r2SCAN predicts that Sc$_{6}$P$_{3}$TeS$_{2}$ (C2/m) has an elastic constant C$_{46}$ of -7.2 GPa.